CdPd2Zn (Fm-3m) / r2SCAN / volume 15.5 Å³ per atom
Ba2La2ZnW2O12 (R-3), mobile electrons / r2SCAN + spin-orbit coupling (remark: The electrons are so heavy that they may hop rather than move in bands, which the calculation assumes) / Seebeck coefficient at 600 K (doping 1e+18 per cm³) -796 μV/K / Seebeck coefficient at 600 K (doping 1e+19 per cm³) -597 μV/K / Seebeck coefficient at 600 K (doping 1e+20 per cm³) -399 μV/K / Seebeck coefficient at 600 K (doping 1e+21 per cm³) -198 μV/K
CuMg2(AsO4)2 (P-1) / r2SCAN / energy above hull 0.0 meV/atom / cohesive energy 4.61 eV/atom / density 4.17 g/cm³
NbV2O6 (P1) / r2SCAN+U / gap slope with pressure -21.1 meV/GPa / theoretical gap slope with log volume 3.10 eV / theoretical least direct gap slope with log volume 3.40 eV / log moment slope with log volume 0.28 / hydrostatic bulk modulus 147 GPa
Zn3Al2S6 (R3) / HSE06 / theoretical band gap 3.77 eV
In2AlAs2Bi (Cm) / PET-OMat-S (machine-learned potential) (remark: without LO-TO splitting) / top optical phonon 323 cm⁻¹
RbKPaO4 (I4mm) / r2SCAN / sizes of spin moments (with spin-orbit coupling, O) 0.07 μB / net spin moment (with spin-orbit coupling) 0.38 μB per formula unit
Sr3Rh2Zn (R-3c) / r2SCAN / elastic constant (C11) 68.0 GPa / elastic constant (C12) 29.3 GPa / elastic constant (C13) 29.4 GPa / elastic constant (C33) 126 GPa / elastic constant (C44) 16.3 GPa / elastic constant (C14) 0.1 GPa
C38H30S2 (P-1) / r2SCAN+rVV10 / energy of formation 0.01 eV per atom
ZrMo3N4 (Pm-3m) / PBEsol+DMFT at 600 K, paramagnetic / mass enhancement by DMFT 1.28 / electronic heat capacity coefficient γ by DMFT, per formula unit 17.3 mJ/(mol K²) / instantaneous local moment by DMFT 1.724 μB / lasting local moment by DMFT 0.30 μB / paramagnet's gap by DMFT 0.0 eV
TlNdS2 (R-3m), interstitial H / r2SCAN+rVV10 with HSE06 band edges (remark: 4f levels left out) / transition level above valence band (+1/-1) 0.82 eV / transition level below conduction band (+1/-1) 1.33 eV
NH4V3O7 (P-1) / r2SCAN+U+rVV10 shifted to the HSE06 gap / refractive index at 589 nm (along a) 2.20 / refractive index at 589 nm (at 9° from c) 2.34 / refractive index at 589 nm (nearly perpendicular to the ac plane) 2.82